{"formula": "Sn2TiO6", "sg": "P-31c, no. 163", "xc": "MACE-MPA-0 (machine-learned potential)", "unit cell volume (Z = 2) [Å³]": 211.1}